Simulation summary

When Ti5CrRu4 (P4/mmm) is calculated with r²SCAN, the unscreened plasma energy of the conduction electrons is 4.13 eV, the minimum unscreened plasma energy over polarizations is 3.33 eV, the first (lowest) plasmon energy is 10.71 eV, the solar absorptance of an opaque sample is 44 %, the luminous transmittance T_lum for a 10 nm thin film is 11 % and the hyperbolic bandwidth is 0.00 eV.

We ran r²SCAN on Ga3Zn2Ag6 (R-3m) and found that its unscreened plasma energy of the conduction electrons is 7.77 eV, its minimum unscreened plasma energy over polarizations is 7.41 eV, its first (lowest) plasmon energy is 9.94 eV, its quasi-static Q_LSPR (−ε1/ε2) at 633 nm is 2.1, its solar absorptance of an opaque sample is 14 % and its luminous transmittance T_lum for a 10 nm thin film is 24 %.

When SrAu2Al3 (C2/m) is calculated with r²SCAN, the unscreened plasma energy of the conduction electrons is 4.53 eV, the minimum unscreened plasma energy over polarizations is 3.25 eV, the first (lowest) plasmon energy is 13.21 eV, the quasi-static Q_LSPR (−ε1/ε2) at 633 nm is 0.50, the solar absorptance of an opaque sample is 36 % and the luminous transmittance T_lum for a 10 nm thin film is 36 %.

When CaAg2Au8 (C2/m) is calculated with r²SCAN, the unscreened plasma energy of the conduction electrons is 5.92 eV, the minimum unscreened plasma energy over polarizations is 5.47 eV, the quasi-static Q_LSPR (−ε1/ε2) at 633 nm is 1.7, the solar absorptance of an opaque sample is 26 %, the luminous transmittance T_lum for a 10 nm thin film is 45 % and the hyperbolic bandwidth is 0.00 eV.

We ran r²SCAN on RhNiFeNb (Pmmm) and found that its unscreened plasma energy of the conduction electrons is 4.11 eV, its minimum unscreened plasma energy over polarizations is 4.06 eV, its first (lowest) plasmon energy is 9.44 eV, its solar absorptance of an opaque sample is 38 %, its luminous transmittance T_lum for a 10 nm thin film is 9 % and its hyperbolic bandwidth is 0.00 eV.

We ran r2SCAN+rVV10 on FeVSe2 (P-4m2) and found that its unscreened plasma energy of the conduction electrons is 1.57 eV, its minimum unscreened plasma energy over polarizations is 0.30 eV, its first (lowest) plasmon energy is 19.25 eV, its solar absorptance of an opaque sample is 66 %, its luminous transmittance T_lum for a 10 nm thin film is 46 % and its hyperbolic bandwidth is 0.00 eV.

When Ni2Ge (dinickel germanide) (Pmmn) is calculated with r²SCAN, the unscreened plasma energy of the conduction electrons is 4.19 eV, the minimum unscreened plasma energy over polarizations is 3.13 eV, the first (lowest) plasmon energy is 18.97 eV, the quasi-static Q_LSPR (−ε1/ε2) at 633 nm is 0.29, the solar absorptance of an opaque sample is 43 % and the luminous transmittance T_lum for a 10 nm thin film is 27 %.

We ran r²SCAN on Ni3PtZn4 (Pmmm) and found that its unscreened plasma energy of the conduction electrons is 6.25 eV, its minimum unscreened plasma energy over polarizations is 5.36 eV, its first (lowest) plasmon energy is 12.47 eV, its quasi-static Q_LSPR (−ε1/ε2) at 633 nm is 0.42, its solar absorptance of an opaque sample is 36 % and its luminous transmittance T_lum for a 10 nm thin film is 31 %.

When AuCuYCa (Amm2) is calculated with r²SCAN, the unscreened plasma energy of the conduction electrons is 3.77 eV, the minimum unscreened plasma energy over polarizations is 3.13 eV, the first (lowest) plasmon energy is 11.37 eV, the quasi-static Q_LSPR (−ε1/ε2) at 633 nm is 0.92, the solar absorptance of an opaque sample is 34 % and the luminous transmittance T_lum for a 10 nm thin film is 44 %.

We ran r²SCAN on AgPtMg3 (Cmcm) and found that its unscreened plasma energy of the conduction electrons is 6.66 eV, its minimum unscreened plasma energy over polarizations is 5.93 eV, its first (lowest) plasmon energy is 8.34 eV, its quasi-static Q_LSPR (−ε1/ε2) at 633 nm is 1.0, its solar absorptance of an opaque sample is 23 % and its luminous transmittance T_lum for a 10 nm thin film is 31 %.

When Sn2Nb4CN (P-3m1) is calculated with r²SCAN, the unscreened plasma energy of the conduction electrons is 5.32 eV, the minimum unscreened plasma energy over polarizations is 4.23 eV, the first (lowest) plasmon energy is 18.09 eV, the quasi-static Q_LSPR (−ε1/ε2) at 633 nm is 0.31, the solar absorptance of an opaque sample is 38 % and the luminous transmittance T_lum for a 10 nm thin film is 27 %.

When Zn4YBa (P6/mmm) is calculated with r²SCAN, the unscreened plasma energy of the conduction electrons is 3.16 eV, the minimum unscreened plasma energy over polarizations is 1.58 eV, the first (lowest) plasmon energy is 11.23 eV, the quasi-static Q_LSPR (−ε1/ε2) at 633 nm is 0.10, the solar absorptance of an opaque sample is 43 % and the luminous transmittance T_lum for a 10 nm thin film is 34 %.

We ran r²SCAN on Ga3Pd5La2 (Ibam) and found that its unscreened plasma energy of the conduction electrons is 3.14 eV, its minimum unscreened plasma energy over polarizations is 2.55 eV, its first (lowest) plasmon energy is 12.01 eV, its quasi-static Q_LSPR (−ε1/ε2) at 633 nm is 0.27, its solar absorptance of an opaque sample is 39 % and its luminous transmittance T_lum for a 10 nm thin film is 30 %.

We ran r²SCAN on In2Mg2Ba (I4/mmm) and found that its unscreened plasma energy of the conduction electrons is 4.59 eV, its minimum unscreened plasma energy over polarizations is 4.24 eV, its first (lowest) plasmon energy is 10.26 eV, its quasi-static Q_LSPR (−ε1/ε2) at 633 nm is 0.34, its solar absorptance of an opaque sample is 43 % and its luminous transmittance T_lum for a 10 nm thin film is 30 %.

We ran r²SCAN on Rh2MgGe2 (P2_1/m) and found that its unscreened plasma energy of the conduction electrons is 3.55 eV, its minimum unscreened plasma energy over polarizations is 2.89 eV, its first (lowest) plasmon energy is 18.47 eV, its solar absorptance of an opaque sample is 52 %, its luminous transmittance T_lum for a 10 nm thin film is 31 % and its hyperbolic bandwidth is 0.00 eV.

When Al6Cu6Y (Immm) is calculated with r²SCAN, the unscreened plasma energy of the conduction electrons is 5.46 eV, the minimum unscreened plasma energy over polarizations is 4.91 eV, the first (lowest) plasmon energy is 15.81 eV, the quasi-static Q_LSPR (−ε1/ε2) at 633 nm is 0.00, the solar absorptance of an opaque sample is 37 % and the luminous transmittance T_lum for a 10 nm thin film is 21 %.

When Ir3Rh3Ti2 (Pm) is calculated with r²SCAN, the unscreened plasma energy of the conduction electrons is 4.74 eV, the minimum unscreened plasma energy over polarizations is 4.60 eV, the first (lowest) plasmon energy is 10.80 eV, the solar absorptance of an opaque sample is 37 %, the luminous transmittance T_lum for a 10 nm thin film is 9 % and the hyperbolic bandwidth is 0.00 eV.

When In3Nb12Ti (Pmmm) is calculated with r²SCAN, the unscreened plasma energy of the conduction electrons is 2.85 eV, the minimum unscreened plasma energy over polarizations is 2.76 eV, the first (lowest) plasmon energy is 18.93 eV, the quasi-static Q_LSPR (−ε1/ε2) at 633 nm is 0.15, the solar absorptance of an opaque sample is 36 % and the luminous transmittance T_lum for a 10 nm thin film is 18 %.

When Zn4Au2Y3 (C2/m) is calculated with r²SCAN, the unscreened plasma energy of the conduction electrons is 4.62 eV, the minimum unscreened plasma energy over polarizations is 4.03 eV, the first (lowest) plasmon energy is 12.81 eV, the quasi-static Q_LSPR (−ε1/ε2) at 633 nm is 0.77, the solar absorptance of an opaque sample is 35 % and the luminous transmittance T_lum for a 10 nm thin film is 41 %.

When Zn2Au3Ba (Cmcm) is calculated with r²SCAN, the unscreened plasma energy of the conduction electrons is 3.81 eV, the minimum unscreened plasma energy over polarizations is 3.12 eV, the quasi-static Q_LSPR (−ε1/ε2) at 633 nm is 0.52, the solar absorptance of an opaque sample is 36 %, the luminous transmittance T_lum for a 10 nm thin film is 29 % and the hyperbolic bandwidth is 0.00 eV.

We ran r²SCAN on Mo4Nb5Ti2 (C2/m) and found that its unscreened plasma energy of the conduction electrons is 5.43 eV, its minimum unscreened plasma energy over polarizations is 4.73 eV, its first (lowest) plasmon energy is 10.96 eV, its quasi-static Q_LSPR (−ε1/ε2) at 633 nm is 0.19, its solar absorptance of an opaque sample is 33 % and its luminous transmittance T_lum for a 10 nm thin film is 17 %.

We ran r²SCAN on Sr2CuIn8 (P4/mmm) and found that its unscreened plasma energy of the conduction electrons is 5.55 eV, its minimum unscreened plasma energy over polarizations is 4.53 eV, its first (lowest) plasmon energy is 11.31 eV, its quasi-static Q_LSPR (−ε1/ε2) at 633 nm is 1.3, its solar absorptance of an opaque sample is 21 % and its luminous transmittance T_lum for a 10 nm thin film is 22 %.

We ran r²SCAN on ScCo2Si4 (Pnma) and found that its unscreened plasma energy of the conduction electrons is 3.26 eV, its minimum unscreened plasma energy over polarizations is 1.73 eV, its first (lowest) plasmon energy is 19.91 eV, its solar absorptance of an opaque sample is 50 %, its luminous transmittance T_lum for a 10 nm thin film is 21 % and its hyperbolic bandwidth is 0.00 eV.

When Bi6PtPd2 (P-31m) is calculated with r2SCAN+rVV10, the unscreened plasma energy of the conduction electrons is 4.33 eV, the minimum unscreened plasma energy over polarizations is 4.26 eV, the first (lowest) plasmon energy is 15.17 eV, the quasi-static Q_LSPR (−ε1/ε2) at 633 nm is 0.60, the solar absorptance of an opaque sample is 29 % and the luminous transmittance T_lum for a 10 nm thin film is 17 %.

When NbAu3 (P4/mmm) is calculated with r²SCAN, the unscreened plasma energy of the conduction electrons is 6.29 eV, the minimum unscreened plasma energy over polarizations is 4.51 eV, the first (lowest) plasmon energy is 11.54 eV, the quasi-static Q_LSPR (−ε1/ε2) at 633 nm is 0.44, the solar absorptance of an opaque sample is 34 % and the luminous transmittance T_lum for a 10 nm thin film is 29 %.

We ran r²SCAN on Au2PtSr3 (Cmmm) and found that its unscreened plasma energy of the conduction electrons is 5.16 eV, its minimum unscreened plasma energy over polarizations is 5.06 eV, its first (lowest) plasmon energy is 1.57 eV, its optical transparency window width ΔE above the plasmon is 0.00 eV, its solar absorptance of an opaque sample is 44 % and its luminous transmittance T_lum for a 10 nm thin film is 38 %.

We ran r²SCAN on La4PtAl12 (Im-3m) and found that its unscreened plasma energy of the conduction electrons is 2.98 eV, its first (lowest) plasmon energy is 14.20 eV, its quasi-static Q_LSPR (−ε1/ε2) at 633 nm is 0.11, its solar absorptance of an opaque sample is 38 %, its luminous transmittance T_lum for a 10 nm thin film is 17 % and its interband ε2 averaged over 800–2500 nm is 43.

When Rh2AgSn2 (P4/mbm) is calculated with r²SCAN, the unscreened plasma energy of the conduction electrons is 4.20 eV, the first (lowest) plasmon energy is 12.10 eV, the solar absorptance of an opaque sample is 49 %, the luminous transmittance T_lum for a 10 nm thin film is 30 %, the hyperbolic bandwidth is 0.00 eV and the interband ε2 averaged over 800–2500 nm is 20.

We ran r²SCAN on ZnLa2 (I4/mmm) and found that its unscreened plasma energy of the conduction electrons is 4.02 eV, its minimum unscreened plasma energy over polarizations is 3.51 eV, its first (lowest) plasmon energy is 11.15 eV, its quasi-static Q_LSPR (−ε1/ε2) at 633 nm is 0.20, its solar absorptance of an opaque sample is 36 % and its luminous transmittance T_lum for a 10 nm thin film is 19 %.

When Ti5CN4 (Immm) is calculated with r²SCAN, the unscreened plasma energy of the conduction electrons is 6.69 eV, the minimum unscreened plasma energy over polarizations is 6.39 eV, the first (lowest) plasmon energy is 12.51 eV, the quasi-static Q_LSPR (−ε1/ε2) at 633 nm is 1.4, the solar absorptance of an opaque sample is 34 % and the luminous transmittance T_lum for a 10 nm thin film is 69 %.

We ran r²SCAN on Ti2TaPd (P4/mmm) and found that its unscreened plasma energy of the conduction electrons is 5.25 eV, its minimum unscreened plasma energy over polarizations is 3.69 eV, its first (lowest) plasmon energy is 13.35 eV, its quasi-static Q_LSPR (−ε1/ε2) at 633 nm is 0.37, its solar absorptance of an opaque sample is 36 % and its luminous transmittance T_lum for a 10 nm thin film is 25 %.

We ran r²SCAN on NiFe (I4_1/amd) and found that its unscreened plasma energy of the conduction electrons is 6.86 eV, its first (lowest) plasmon energy is 11.94 eV, its quasi-static Q_LSPR (−ε1/ε2) at 633 nm is 0.16, its solar absorptance of an opaque sample is 33 %, its luminous transmittance T_lum for a 10 nm thin film is 18 % and its hyperbolic bandwidth is 0.00 eV.